HfZrAl in P63/mmc | r2SCAN | Hf 5d orbital occupancy per atom: 3.1 | occupied Hf 5d band centre relative to E_F: -1.56 eV | Zr 4d orbital occupancy per atom: 3.1 | occupied Zr 4d band centre relative to E_F: -1.45 eV | Al 3p orbital occupancy per atom: 2.4 | occupied Al 3p band centre relative to E_F: -2.17 eV
Ca3Pd2P4 in C2/m | r2SCAN | Pd 4d orbital occupancy per atom: 9.4 | occupied Pd 4d band centre relative to E_F: -3.55 eV | P 3p orbital occupancy per atom: 4.1 | occupied P 3p band centre relative to E_F: -3.72 eV
RhPt6Ag in P4/mmm | r2SCAN | Rh 4d orbital occupancy per atom: 8.1 | occupied Rh 4d band centre relative to E_F: -2.83 eV | Pt 5d orbital occupancy per atom: 9.0 | occupied Pt 5d band centre relative to E_F: -3.30 eV | Ag 4d orbital occupancy per atom: 9.8 | occupied Ag 4d band centre relative to E_F: -4.44 eV
La4Ir2Sn in Cmcm | r2SCAN | La 5d orbital occupancy per atom: 2.0 | occupied La 5d band centre relative to E_F: -2.27 eV | La 4f orbital occupancy per atom: 0.2 | occupied La 4f band centre relative to E_F: -2.00 eV | Ir 5d orbital occupancy per atom: 8.0 | occupied Ir 5d band centre relative to E_F: -2.64 eV
Y6In2C in Fm-3m | r2SCAN | Y 4d orbital occupancy per atom: 2.0 | occupied Y 4d band centre relative to E_F: -1.78 eV | In 5s orbital occupancy per atom: 1.2 | occupied In 5s band centre relative to E_F: -5.77 eV | In 5p orbital occupancy per atom: 2.6 | occupied In 5p band centre relative to E_F: -1.72 eV
BiScGeO5 in C2/c | r2SCAN | Ge 4s orbital occupancy per atom: 0.5 | occupied Ge 4s band center relative to the valence band maximum: -6.75 eV | Ge 4p orbital occupancy per atom: 1.0 | occupied Ge 4p band center relative to the valence band maximum: -3.98 eV | O 2p orbital occupancy per atom: 5.0 | occupied O 2p band center relative to the valence band maximum: -2.26 eV
La6ZnGa in I4/mmm | r2SCAN | La 5d orbital occupancy per atom: 2.3 | occupied La 5d band centre relative to E_F: -1.10 eV | La 4f orbital occupancy per atom: 0.1 | occupied La 4f band centre relative to E_F: -0.75 eV | Zn 3d orbital occupancy per atom: 9.9 | occupied Zn 3d band centre relative to E_F: -7.24 eV
Ba5Os2O9Br2 in P63/mmc | r2SCAN | Br 4p orbital occupancy per atom: 5.7 | occupied Br 4p band center relative to the valence band maximum: -3.21 eV
ZnScRhO4 in Imma | r2SCAN | Zn 3d orbital occupancy per atom: 9.9 | occupied Zn 3d band center relative to the valence band maximum: -5.85 eV | Sc 3d orbital occupancy per atom: 1.2 | occupied Sc 3d band center relative to the valence band maximum: -4.48 eV | Rh 4d orbital occupancy per atom: 7.3 | occupied Rh 4d band center relative to the valence band maximum: -2.54 eV
Zr2AgAl3 in R-3m | r2SCAN | Zr 4d orbital occupancy per atom: 3.1 | occupied Zr 4d band centre relative to E_F: -1.60 eV | Ag 4d orbital occupancy per atom: 9.7 | occupied Ag 4d band centre relative to E_F: -5.94 eV | Al 3p orbital occupancy per atom: 2.4 | occupied Al 3p band centre relative to E_F: -3.28 eV
ZnHfCl6 in P-31c | r2SCAN+rVV10 | Zn 3d orbital occupancy per atom: 10 | occupied Zn 3d band center relative to the valence band maximum: -4.80 eV | Hf 5d orbital occupancy per atom: 2.4 | Cl 3p orbital occupancy per atom: 5.4 | occupied Cl 3p band center relative to the valence band maximum: -1.48 eV
Hg2ReO5(OH) in Cm | r2SCAN+rVV10 | Hg 5d orbital occupancy per atom: 9.8 | occupied Hg 5d band center relative to the valence band maximum: -4.81 eV | Re 5d orbital occupancy per atom: 3.9 | occupied Re 5d band center relative to the valence band maximum: -4.45 eV | O 2p orbital occupancy per atom: 4.8 | occupied O 2p band center relative to the valence band maximum: -2.40 eV
Ti3ZnAl in Cmcm | r2SCAN | Ti 3d orbital occupancy per atom: 3.0 | occupied Ti 3d band centre relative to E_F: -1.33 eV | Zn 3d orbital occupancy per atom: 9.9 | occupied Zn 3d band centre relative to E_F: -7.27 eV | Al 3p orbital occupancy per atom: 2.9 | occupied Al 3p band centre relative to E_F: -2.75 eV
C10H10N2O in P-1 | r2SCAN+rVV10 | N 2p orbital occupancy per atom: 3.5 | occupied N 2p band center relative to the valence band maximum: -5.03 eV
Ba2Rh5Sb4 in Fmmm | r2SCAN | Sb 5p orbital occupancy per atom: 3.5 | occupied Sb 5p band centre relative to E_F: -3.89 eV
Hf2CuAuGa2 in P3m1 | r2SCAN | Hf 5d orbital occupancy per atom: 3.1 | occupied Hf 5d band centre relative to E_F: -2.61 eV | Cu 3d orbital occupancy per atom: 9.6 | occupied Cu 3d band centre relative to E_F: -3.57 eV | Au 5d orbital occupancy per atom: 9.4 | occupied Au 5d band centre relative to E_F: -5.85 eV
CaGd2Po4 in P2/m | r2SCAN+rVV10 | Gd 5d orbital occupancy per atom: 1.9 | occupied Gd 5d band center relative to the valence band maximum: -2.41 eV | Gd 4f orbital occupancy per atom: 7.1 | occupied Gd 4f band center relative to the valence band maximum: -5.58 eV | Po 6p orbital occupancy per atom: 4.7 | occupied Po 6p band center relative to the valence band maximum: -2.02 eV
Sc3CuSe in C2/m | r2SCAN | Sc 3d orbital occupancy per atom: 1.9 | occupied Sc 3d band centre relative to E_F: -1.63 eV | Cu 3d orbital occupancy per atom: 9.7 | occupied Cu 3d band centre relative to E_F: -3.50 eV | Se 4p orbital occupancy per atom: 4.7 | occupied Se 4p band centre relative to E_F: -4.97 eV
CuCmOTe in P4/nmm | r2SCAN | O 2p orbital occupancy per atom: 4.8 | occupied O 2p band center relative to the valence band maximum: -4.65 eV | Te 5s orbital occupancy per atom: 1.7 | occupied Te 5s band center relative to the valence band maximum: -11.91 eV | Te 5p orbital occupancy per atom: 4.7 | occupied Te 5p band center relative to the valence band maximum: -3.43 eV
Mn2Co4Zn3 in P-3m1 | r2SCAN | Mn 3d orbital occupancy per atom: 5.8 | occupied Mn 3d band centre relative to E_F: -2.10 eV | Co 3d orbital occupancy per atom: 7.9 | occupied Co 3d band centre relative to E_F: -1.98 eV | Zn 3d orbital occupancy per atom: 9.9 | occupied Zn 3d band centre relative to E_F: -7.35 eV
Zr2Al3Si2 in C2/m | r2SCAN | Zr 4d orbital occupancy per atom: 3.4 | occupied Zr 4d band centre relative to E_F: -2.83 eV | Al 3p orbital occupancy per atom: 2.1 | occupied Al 3p band centre relative to E_F: -4.64 eV | Si 3p orbital occupancy per atom: 2.9 | occupied Si 3p band centre relative to E_F: -4.56 eV
Cs3RuCl6 in C2/m | r2SCAN+rVV10 | Cs 5p orbital occupancy per atom: 6.0 | occupied Cs 5p band center relative to the valence band maximum: -7.97 eV | Ru 4d orbital occupancy per atom: 6.5 | occupied Ru 4d band center relative to the valence band maximum: -2.29 eV | Cl 3p orbital occupancy per atom: 5.6 | occupied Cl 3p band center relative to the valence band maximum: -3.05 eV
C21H21NO in P1 | r2SCAN+rVV10 | N 2p orbital occupancy per atom: 3.1 | occupied N 2p band center relative to the valence band maximum: -5.43 eV
BiMn2Se4 in Cmcm | r2SCAN | Bi 6s orbital occupancy per atom: 2.0 | occupied Bi 6s band centre relative to E_F: -10.87 eV | Bi 6p orbital occupancy per atom: 2.3 | Mn 3d orbital occupancy per atom: 5.3 | occupied Mn 3d band centre relative to E_F: -3.56 eV | Se 4p orbital occupancy per atom: 4.8